At the r2SCAN level, the (010) surface plane of orthorhombic HfZr2FeCu2Al3 (Amm2) (Zr-terminated, with Cu beneath) shows an E_surf of 1.97 J/m^2.
At the HSE06+SOC level, electrons in the conduction band of orthorhombic LiSr2Ge3 (Fmmm) shows a Seebeck coefficient at 300 K and a carrier concentration of 1e+18 cm⁻³ of -4 uV/K, a Seebeck coefficient at 300 K and a carrier concentration of 1e+19 cm⁻³ of -4 uV/K, a Seebeck coefficient at 300 K and a carrier concentration of 1e+20 cm⁻³ of -5 uV/K and a Seebeck coefficient at 300 K and a carrier concentration of 1e+21 cm⁻³ of -20 uV/K.
According to r²SCAN+U, triclinic CaFeV(P2O7)2 (P1) has an elastic stiffness C44 of 55.8 GPa, an elastic stiffness C55 of 33.5 GPa, an elastic stiffness C66 of 30.9 GPa, an elastic stiffness C14 of -1.4 GPa, an elastic stiffness C15 of -1.0 GPa and an elastic stiffness C16 of 15.5 GPa.
At the r²SCAN+rVV10 level, SrAgCuSiSe4 (I-4) shows a heat of formation of -0.86 eV/atom.
At the AM05 level, tetragonal Hf4GaGe (P4/nbm) (1/1 SL) shows a heat of formation of -0.60 eV/atom.
According to HSE06, a Lu dopant on a Ti site in amorphous TiO2 (remark: this method failed its lab check; a learned potential made the glass) has a site-to-site standard deviation of the ε(0/-1) transition level relative to the valence band maximum of 0.27 eV.
At the r2SCAN level, tetragonal Sr4GeP (P4/mmm) shows a μ_0M_s of 0.048 T and a spin polarization at the Fermi level of 6 %.
According to PBEsol, tetragonal Ru2NiGeSi2 (P4/mmm) has a V/N of 12.3 Å³ per atom.
At the HSE06 level, trigonal ScAlN2 (P3m1) (ε_[11-20] = -0.75%, uniaxial) shows a theoretical E_gap of 4.40 eV.
According to r2SCAN, monoclinic Y2Pt2BiSb (Pm) has an occupation n_6p per Bi atom of 3.6, an occupied Bi 6p band center relative to the Fermi level of -3.41 eV, an occupation n_5s per Sb atom of 1.6, an occupied Sb 5s band center relative to the Fermi level of -10.31 eV, an occupation n_5p per Sb atom of 3.6 and an occupied Sb 5p band center relative to the Fermi level of -3.64 eV.
At the r²SCAN+U+rVV10 level, beta-Ni(OH)2 shows a spacing between the uppermost valence band and the next one of like spin of 0.00 eV.
According to r²SCAN shifted to the HSE06 gap, monoclinic Tl2InPu3O12 (C2) has a theoretical absorption edge offset above Eg of 0.03 eV, a direct absorption onset at α = 10 μm⁻¹ of 2.22 eV, an α at 589 nm (direct transitions only) of 0.00 per μm and an ideal solar cell efficiency for a 0.5 μm thick absorber with direct absorption only of 19.4 %.
According to r²SCAN+rVV10, tetragonal Cs3Pt2Hg7 (I4/mmm) (remark: with spin-orbit coupling) has an energy above the lowest-energy combination of other phases of 32 meV/atom.
At the HSE06 with spin-orbit coupling where it matters, over all directions level, tetragonal MgHgTe2 (I-42d) shows an effective mass of electrons of 0.13 m_0.
At the r²SCAN+rVV10 level, BaSr2Al2P4 (C2/m) shows an elastic stiffness C46 of 1.1 GPa.
At the r2SCAN level, SnP2N4 (Cmm2) shows an elastic stiffness C11 of 185 GPa, an elastic stiffness C12 of 17.3 GPa, an elastic stiffness C13 of 33.4 GPa, an elastic stiffness C22 of 195 GPa, an elastic stiffness C23 of 47.2 GPa and an elastic stiffness C33 of 144 GPa.
At the r2SCAN level, the (310) surface plane of tetragonal Mo2Be (I4/mcm) shows an E_vac − EF of 4.43 eV.
According to HSE06, Ge on Si's site next to Ge on Si's site in 4H-SiC (P63mc) has a net spin magnetic moment ms at defect charge 0 of 0 μB.
At the r2SCAN level, tetragonal BaCu5GaP2 (P4/mmm) shows a 450 nm reflectance of 40 %, a 550 nm reflectance of 38 %, a 633 nm reflectance of 41 % and a 650 nm reflectance of 41 %.
According to HSE06, orthorhombic Hf(CN2)2 (Pbcn) has a theoretical E_gap of 3.85 eV.
At the r²SCAN+U level, tetragonal SrAmVO4 (I4mm) shows a Bader volume averaged over Sr sites of 15.7 Å³, a Bader volume averaged over Am sites of 18.5 Å³, a Bader volume averaged over V sites of 7.1 Å³ and a Bader volume averaged over O sites of 12.6 Å³.
At the r2SCAN level, orthorhombic CdZnO2 (Pna21) shows a vibrational Helmholtz free energy at 50 K of 53 meV/atom, a vibrational Helmholtz free energy at 100 K of 49 meV/atom, a vibrational Helmholtz free energy at 200 K of 35 meV/atom, a vibrational Helmholtz free energy at 298 K of 13 meV/atom, a vibrational Helmholtz free energy at 600 K of -94 meV/atom and a vibrational Helmholtz free energy at 1000 K of -293 meV/atom.
According to r2SCAN, Y7NiSe5 (Cmcm) has an average net Bader charge per Y atom of 1.55 e, an average net Bader charge per Ni atom of -2.64 e and an average net Bader charge per Se atom of -1.64 e.
At the MACE-MPA-0+D3(BJ) (machine-learned potential) level, Cd2SeTe (P3m1) shows a V/N of 32.0 Å³ per atom.
According to r2SCAN, Sr2Pd4AuGa3 (P-4m2) has an elastic stiffness C11 of 108 GPa, an elastic stiffness C12 of 66.0 GPa, an elastic stiffness C13 of 87.5 GPa, an elastic stiffness C33 of 120 GPa, an elastic stiffness C44 of 20.0 GPa and an elastic stiffness C66 of 8.4 GPa.
According to r²SCAN+rVV10, triclinic C25H31O2Rh (P1) has a Bader volume averaged over Rh sites of 16.1 Å³, a Bader volume averaged over H sites of 6.8 Å³, a Bader volume averaged over C sites of 9.1 Å³ and a Bader volume averaged over O sites of 14.9 Å³.
According to r2SCAN, LaCoGeSi2 (I4mm) has an elastic stiffness C11 of 208 GPa, an elastic stiffness C12 of 63.6 GPa, an elastic stiffness C13 of 67.7 GPa, an elastic stiffness C33 of 212 GPa, an elastic stiffness C44 of 65.2 GPa and an elastic stiffness C66 of 74.2 GPa.
According to SevenNet-0 (machine-learned potential), ScPt2Ga7 (I4/mmm) (-1.2% biaxial strain in the (110) plane) has a strain energy Es of 0.891 meV/atom and an avg. in-plane stress (+ = tension) of -0.592 GPa.
At the r2SCAN level, monoclinic NaSi2P3 (C2) shows an average net Bader charge per Na atom of 0.86 e, an average net Bader charge per Si atom of 2.09 e and an average net Bader charge per P atom of -1.68 e.
At the HSE06 level, an Al dopant on a Zn site in orthorhombic HgZn3Se4 (Pmn21) (on the 2a site, fractional coordinates 0, 0.83, 0.49) shows a (+/0) level relative to the valence band maximum of 1.68 eV and a (+/0) level's depth below the conduction band minimum of 0.01 eV.
According to r²SCAN+rVV10, Zr2Te3 (P21/m) has a minimum Zr–Te interatomic distance of 2.86 Å.
According to r2SCAN, orthorhombic Ca3Y3Ni4 (Amm2) has a V/N of 22.9 Å³ per atom.